lanthanum orthotellurate (space group #19), Ca replacing La / r2SCAN, against HSE06's band edges / min(ET − EV, EC − ET) for the deepest defect level: 1.27 eV / acceptor level above the VBM: 1.27 eV / classical capture barrier: 1.18 eV